| Compound | Space group | Functional | Remark | Result |
|---|---|---|---|---|
| Rh3Ni | P-6m2 | r2SCAN meta-GGA | not the ground state; doubtful | conventional cell volume 52.23 Å³; number of atoms in the cell 4; volume per atom 13.06 Å³ |
| Ni₆Cu₂C | Fm3̄m | HSEsol | - | conventional cell volume 359.5 Å³; number of formula units Z 4 |
| zinc-blende ZnSe | F-43m | MACE-MPA-0 (machine-learned potential) | - | conventional cell volume (Z = 4) 189.9 Å³ |
| Cd₂Cr₃RhSe₈ | C2/c | r2SCAN meta-GGA | - | conventional cell volume (56 atoms) 1253 Å³ |
| BaLaPd2Ga2 | P-3m1 | DFT (PBEsol) | - | conventional cell volume (6 atoms) 143.1 Å³ |
| CsIF | I4/mmm | DFT-LDA | - | conventional cell volume (Z = 4) 370.4 Å³; volume per atom 30.87 Å³ |
| SiC | Imm2 | PET-MAD-S 1.6 (machine-learned potential) | - | conventional cell volume 211.6 Å³; number of atoms in the cell 20 |
| ε-iron monosilicide | P2₁3 | r2SCAN meta-GGA | - | conventional cell volume (Z = 4) 85.48 Å³ |
| NiAuPd₃Ag | P6̄m2 | r2SCAN meta-GGA | - | conventional cell volume (6 atoms) 92.56 Å³; volume per atom 15.43 Å³ |
| Nb₃I₇ | Cmce | r2SCAN+rVV10 | - | conventional cell volume (Z = 8) 2788 Å³; volume per atom 34.85 Å³ |
| Ge₃O₄ | P4₂/mbc | r2SCAN meta-GGA | - | conventional cell volume 364.8 Å³; number of formula units Z 4 |
| Cs₂KHSe₂O₈ | C2/m | MACE-MPA-0 (machine-learned potential) | - | conventional cell volume 546.5 Å³; number of formula units Z 2; volume per atom 19.52 Å³ |